{"formula": "ZrPdTe4", "sg": "P-3m1", "case": "neutral Pd-on-Te antisite (next to 3 Pd), 24-atom cell, from the pure elements", "xc": "rev-vdW-DF2", "formation energy [eV]": 1.28}
{"formula": "Pd3NiSe4", "sg": "P4_2/m, no. 84", "case": "neutral Ni_{i}, 32-atom supercell, elemental reference states", "xc": "PBEsol", "formation energy [eV]": 0.90}
{"formula": "MgVI4", "case": "neutral Va_{I} (next to 1 Mg and 2 V) in a sheet, 36-atom supercell, elemental reference states", "xc": "r2SCAN+D3(BJ)", "remark": "doubtful: it includes the strain energy of another functional's geometry", "formation energy [eV]": 3.61}
{"formula": "Fe3PtNi4", "sg": "R-3m, no. 166", "case": "neutral Vac_{Fe}, 32-atom supercell, elemental reference states", "xc": "r2SCAN", "formation energy [eV]": 1.35}
{"formula": "MgRh2PdB", "sg": "P4/mmm, no. 123", "case": "neutral Vac_{B}, 30-atom supercell, elemental reference states", "xc": "BEEF-vdW", "remark": "doubtful: it includes the strain energy of another functional's geometry", "formation energy [eV]": 0.81}
{"formula": "Ba4NiO6", "sg": "R-3c, no. 167", "case": "neutral Li_{i}, 44-atom supercell, elemental reference states", "xc": "GAM", "remark": "doubtful: it includes the strain energy of another functional's geometry", "formation energy [eV]": -0.23}
{"formula": "ScZn3GaO6", "sg": "R3m, no. 160", "case": "neutral Vac_{O} (site 3 of 6), 33-atom supercell, elemental reference states", "xc": "HSE06", "formation energy [eV]": 4.46}
{"formula": "ordered Zn2Sn0.5Ge0.5O4", "sg": "C2/m, no. 12", "case": "neutral Vac_{O} (next to 1 Sn and 3 Zn), 28-atom supercell, elemental reference states", "xc": "MACE-MPA-0+D3(BJ) (machine-learned potential)", "formation energy [eV]": 4.10}